Calculated properties

According to learned potential, on a structure that it relaxed and DFT didn't, the (110) facet of intermetallic NiPtGa2 [No. 225] has a MLIP adsorption energy E_ads of C at the MLIP-relaxed geometry of 3.40 eV, a ΔE_ads of CH3 (ML potential for both geometry optimisation and energy) of 0.93 eV and a ΔE_ads(C) − ΔE_ads(CH3) (MLIP energies, MLIP-relaxed geometry) of 2.47 eV.